Simulation summary

Pb2SnI6 (space group C2/m) by DFT-LDA => cell volume 701.7 Å³, number of atoms in the cell 18
Cs2BaSrF6 (space group Fm-3m) by PET-MAD-S 1.6 (machine-learned potential) => cell volume 945.8 Å³, number of atoms in the cell 40
LiFePuO6 (space group P42nm) by r²SCAN => cell volume (18 atoms) 206.1 Å³, volume per atom 11.45 Å³
Hf7Ni6 (space group R-3m) by optPBE-vdW => cell volume (hexagonal axes) 637.4 Å³, number of atoms in the cell 39, volume per atom 16.34 Å³
Cu5AuIn2 (space group I4/mmm) by r2SCAN+SOC => cell volume (Z = 2) 234.0 Å³
YPtP (space group P-6m2) by r²SCAN => cell volume 57.09 Å³, number of atoms in the cell 3
spinel MgTi2O4 by r²SCAN => cell volume (Z = 8) 606.0 Å³, volume per atom 10.82 Å³
Nb5Ni4P4 (space group I4/m) by r²SCAN => cell volume (Z = 2) 346.3 Å³
Ta5Mo4 (space group I4/mmm) by r²SCAN => cell volume (18 atoms) 302.9 Å³
Ba2CuTe3 (space group P-6) by GGA-PBE => cell volume 297.3 Å³, number of atoms in the cell 6
BaPt3O6 (space group Cmmm) by GGA-PBEsol => cell volume 257.5 Å³, number of formula units Z 2, volume per atom 12.87 Å³
KAu3S2 (space group P63/mmc) by r²SCAN => cell volume (12 atoms) 397.6 Å³